First-principles data

compound & space group & method & result \\
\hline
GaBaRbTe$_3$ & Cmcm & r2SCAN+rVV10 & average volume of rubidium atoms by Bader partitioning 30.3 Å3; average volume of barium atoms by Bader partitioning 29.2 Å3; average volume of gallium atoms by Bader partitioning 19.1 Å3; average volume of tellurium atoms by Bader partitioning 53.6 Å3 \\
NpCo$_2$Cl$_8$ & C2/c & r2SCAN+U+rVV10 & average volume of cobalt atoms by Bader partitioning 10.7 Å3; average volume of neptunium atoms by Bader partitioning 17.9 Å3; average volume of chlorine atoms by Bader partitioning 26.7 Å3 \\
Au$_2$BaAs$_4$ & Fddd & r2SCAN+rVV10 & average volume of barium atoms by Bader partitioning 27.0 Å3; average volume of gold atoms by Bader partitioning 27.5 Å3; average volume of arsenic atoms by Bader partitioning 23.1 Å3 \\
Ra3MgTaNbO9 & P3m1 & DFT (r2SCAN) & average volume of radium atoms by Bader partitioning 23.8 Å3; average volume of magnesium atoms by Bader partitioning 5.0 Å3; average volume of tantalum atoms by Bader partitioning 9.1 Å3; average volume of niobium atoms by Bader partitioning 9.1 Å3; average volume of oxygen atoms by Bader partitioning 13.3 Å3 \\
AuCu3-type Sn$_3$Yb & - & DFT (r2SCAN) & average volume of ytterbium atoms by Bader partitioning 17.2 Å3; average volume of tin atoms by Bader partitioning 28.5 Å3 \\
CuS$_2$ & Pa$\bar{3}$ & r2SCAN+rVV10 & average volume of copper atoms by Bader partitioning 10.9 Å3; average volume of sulfur atoms by Bader partitioning 18.4 Å3 \\
RhNiMgSb & F$\bar{4}$3m & DFT (r2SCAN) & average volume of magnesium atoms by Bader partitioning 5.2 Å3; average volume of nickel atoms by Bader partitioning 14.7 Å3; average volume of rhodium atoms by Bader partitioning 20.4 Å3; average volume of antimony atoms by Bader partitioning 20.1 Å3 \\
La2YS3 & I4/mmm & DFT (r2SCAN) & average volume of lanthanum atoms by Bader partitioning 22.2 Å3; average volume of yttrium atoms by Bader partitioning 16.4 Å3; average volume of sulfur atoms by Bader partitioning 27.9 Å3 \\
HfMn$_3$Li$_4$S$_8$ & R$\bar{3}$m & DFT (r2SCAN) & average volume of lithium atoms by Bader partitioning 3.7 Å3; average volume of manganese atoms by Bader partitioning 10.4 Å3; average volume of hafnium atoms by Bader partitioning 11.9 Å3; average volume of sulfur atoms by Bader partitioning 26.7 Å3 \\
MgSO4·4H2O & P21/c & r2SCAN+rVV10 & average volume of magnesium atoms by Bader partitioning 4.6 Å3; average volume of hydrogen atoms by Bader partitioning 1.8 Å3; average volume of sulfur atoms by Bader partitioning 3.4 Å3; average volume of oxygen atoms by Bader partitioning 16.2 Å3 \\
Au$_4$PdLa & P$\bar{6}$m2 & DFT (r2SCAN) & average volume of lanthanum atoms by Bader partitioning 22.2 Å3; average volume of palladium atoms by Bader partitioning 18.0 Å3; average volume of gold atoms by Bader partitioning 20.7 Å3 \\
Al$_3$Ga$_2$Mg$_3$ & P6$_3$/mmc & DFT (r2SCAN) & average volume of magnesium atoms by Bader partitioning 7.8 Å3; average volume of gallium atoms by Bader partitioning 34.1 Å3; average volume of aluminum atoms by Bader partitioning 20.9 Å3 \\
Ga$_3$RhV$_{12}$ & Pmmm & DFT (r2SCAN) & average volume of vanadium atoms by Bader partitioning 12.0 Å3; average volume of rhodium atoms by Bader partitioning 20.3 Å3; average volume of gallium atoms by Bader partitioning 17.2 Å3 \\
Ru$_2$CaBa$_3$O$_9$ & P$\bar{3}$m1 & DFT (r2SCAN) & average volume of barium atoms by Bader partitioning 22.0 Å3; average volume of calcium atoms by Bader partitioning 10.5 Å3; average volume of ruthenium atoms by Bader partitioning 9.7 Å3; average volume of oxygen atoms by Bader partitioning 12.6 Å3 \\
C$_2$H$_4$N$_6$O$_2$ & C2/c & r2SCAN+rVV10 & average volume of carbon atoms by Bader partitioning 7.1 Å3; average volume of hydrogen atoms by Bader partitioning 2.9 Å3; average volume of oxygen atoms by Bader partitioning 15.3 Å3; average volume of nitrogen atoms by Bader partitioning 11.9 Å3 \\
GaIn$_5$La$_6$ & Cmmm & DFT (r2SCAN) & average volume of lanthanum atoms by Bader partitioning 26.2 Å3; average volume of indium atoms by Bader partitioning 35.0 Å3; average volume of gallium atoms by Bader partitioning 31.7 Å3 \\
C$_{13}$H$_{12}$O$_5$ & P2$_1$ & r2SCAN+rVV10 & average volume of carbon atoms by Bader partitioning 9.3 Å3; average volume of hydrogen atoms by Bader partitioning 5.8 Å3; average volume of oxygen atoms by Bader partitioning 15.8 Å3 \\
UTl$_2$RbCl$_8$ & P2/m & r2SCAN+rVV10 & average volume of rubidium atoms by Bader partitioning 29.4 Å3; average volume of thallium atoms by Bader partitioning 32.9 Å3; average volume of uranium atoms by Bader partitioning 17.4 Å3; average volume of chlorine atoms by Bader partitioning 32.8 Å3 \\
Ir$_5$CrMo$_2$ & Amm2 & DFT (r2SCAN) & average volume of molybdenum atoms by Bader partitioning 12.2 Å3; average volume of chromium atoms by Bader partitioning 9.2 Å3; average volume of iridium atoms by Bader partitioning 16.1 Å3 \\
V$_2$Cu$_3$PbO$_8$Cl$_2$ & Ibam & r2SCAN+U & average volume of lead atoms by Bader partitioning 21.6 Å3; average volume of copper atoms by Bader partitioning 10.1 Å3; average volume of vanadium atoms by Bader partitioning 7.4 Å3; average volume of oxygen atoms by Bader partitioning 13.9 Å3; average volume of chlorine atoms by Bader partitioning 27.1 Å3 \\
Ag$_3$SbCl$_8$ & C222 & r2SCAN+rVV10 & average volume of silver atoms by Bader partitioning 21.0 Å3; average volume of antimony atoms by Bader partitioning 12.5 Å3; average volume of chlorine atoms by Bader partitioning 29.5 Å3 \\
C8H8N2Se & P21/c & r2SCAN+rVV10 & average volume of carbon atoms by Bader partitioning 10.0 Å3; average volume of hydrogen atoms by Bader partitioning 6.0 Å3; average volume of nitrogen atoms by Bader partitioning 12.7 Å3; average volume of selenium atoms by Bader partitioning 36.5 Å3 \\
PdMnBaAs$_2$ & I$\bar{4}$m2 & DFT (r2SCAN) & average volume of barium atoms by Bader partitioning 26.9 Å3; average volume of manganese atoms by Bader partitioning 13.4 Å3; average volume of palladium atoms by Bader partitioning 20.4 Å3; average volume of arsenic atoms by Bader partitioning 26.2 Å3 \\
Gd3UO4Cl4 & Pmm2 & r2SCAN+U & average volume of gadolinium atoms by Bader partitioning 15.3 Å3; average volume of uranium atoms by Bader partitioning 19.1 Å3; average volume of oxygen atoms by Bader partitioning 12.1 Å3; average volume of chlorine atoms by Bader partitioning 25.3 Å3 \\